Simulation summary

At the MACE-MPA-0 (machine-learned potential) level, Na2ScSbTe4 (No. 10) shows a volume of the unit cell (Z = 1) of 246.9 Å³.

According to r2SCAN, NbMoGe4 (No. 12) has a unit-cell volume of 187.7 Å³ and a number of atoms in the cell of 12.

According to PBE, Ta6HgSn (No. 200) has a unit cell volume (8 atoms) of 150.0 Å³.

According to PBE, MnFePtNi5 (Pmmm) has a unit cell volume (Z = 1) of 95.61 Å³.

According to PET-MAD-S 1.6 (machine-learned potential), Mg2AgF5 (No. 63) has a unit cell volume (32 atoms) of 393.2 Å³ and a volume per atom of 12.29 Å³.

At the PBEsol level, RhPt2Zn3 (P4/mmm) shows a conventional cell volume of 81.71 Å³, a number of formula units Z of 1 and a volume per atom of 13.62 Å³.

According to BEEF-vdW, NbWS4 (P2/m) has a unit cell volume of 121.5 Å³ and a number of atoms in the cell of 6.

At the r2SCAN+rVV10 level, AgNpI6 (No. 12) shows a unit cell volume of 631.0 Å³ and a number of atoms in the cell of 16.

At the PET-OMat-S (machine-learned potential) level, AgIrS2 (No. 166) shows a conventional cell volume (hexagonal axes, Z = 3) of 240.3 Å³ and a volume per atom of 20.03 Å³.

At the vdW-DF level, germanium (No. 206) shows a cell volume V (16 atoms) of 390.0 Å³.

At the PBEsol level, Pb2CuWO6 (No. 87) shows a cell volume V (20 atoms) of 252.6 Å³.

According to r2SCAN, Ag8Al7MoO16 (P-3m1) has a cell volume (32 atoms) of 364.2 Å³.

According to SOGGA, NiPtAgCuAl4 (No. 25) has a volume of the unit cell (8 atoms) of 111.3 Å³ and a volume per atom of 13.92 Å³.

According to SevenNet-l3i5 (machine-learned potential), K2Cd2STe2 (No. 12) has a volume of the unit cell of 491.4 Å³ and a number of atoms in the cell of 14.

According to r2SCAN+U, Cu3VO3 (No. 147) has a unit cell volume (14 atoms) of 158.3 Å³ and a volume per atom of 11.31 Å³.

According to PBEsol, MgCdS2O8 (No. 38) has a volume of the conventional unit cell of 283.7 Å³ and a number of formula units Z of 2.

According to PBE, CaCuOSe (Cmcm) has a volume of the conventional unit cell (Z = 4) of 267.7 Å³.

At the r2SCAN level, Y5Pt4 (C2/m) shows a volume of the conventional unit cell (Z = 2) of 433.8 Å³.

At the PET-OMAD-S (machine-learned potential) level, PdPt3As8 (No. 148) shows a volume of the unit cell (hexagonal axes) of 645.3 Å³ and a number of atoms in the cell of 36.

At the r2SCAN level, CsRbAg6Se4 (No. 8) shows a cell volume V of 620.9 Å³, a number of atoms in the cell of 24 and a volume per atom of 25.87 Å³.

According to r2SCANh, TiTa2Sb(PO4)6 (No. 146) has a unit cell volume (hexagonal axes, 204 atoms) of 2840 Å³.

At the vdW-DF3-opt2 level, BaSn2S5 (No. 56) shows a cell volume V (32 atoms) of 805.1 Å³ and a volume per atom of 25.16 Å³.

According to rVV10, boron subphosphide (No. 166) has a unit cell volume (hexagonal axes, 42 atoms) of 370.0 Å³.

At the PBEsol level, MnPd3Zn4 (P4/mmm) shows a cell volume V of 108.3 Å³, a number of formula units Z of 1 and a volume per atom of 13.53 Å³.

At the PBE0 level, Sr2Mg2SiGe (No. 26) shows a unit cell volume of 306.7 Å³ and a number of formula units Z of 2.

According to MACE-MPA-0 (machine-learned potential), V4CuAgGa2 (No. 6) has a cell volume V of 112.8 Å³ and a number of atoms in the cell of 8.

At the r2SCAN+rVV10 level, α-zinc metaphosphate shows a unit cell volume of 402.8 Å³ and a number of atoms in the cell of 36.

At the MACE-MPA-0 (machine-learned potential) level, Lu2Hf2O5Se2 (I4/mmm) shows a volume of the unit cell of 372.8 Å³, a number of atoms in the cell of 22 and a volume per atom of 16.94 Å³.

At the PBEsol+D3 level, cubic perovskite caesium lead bromide shows a volume of the conventional unit cell (Z = 1) of 195.0 Å³.

At the r2SCAN level, Zr5AlPb3 (P63/mcm) shows a cell volume of 400.9 Å³ and a number of formula units Z of 2.

At the MACE-MPA-0 (machine-learned potential) level, Ga7AlN8 (P3m1) shows a volume of the unit cell of 184.9 Å³ and a number of formula units Z of 1.

At the PBEsol level, BaSrH3NO6 (P-6) shows a unit cell volume of 143.1 Å³, a number of formula units Z of 1 and a volume per atom of 11.92 Å³.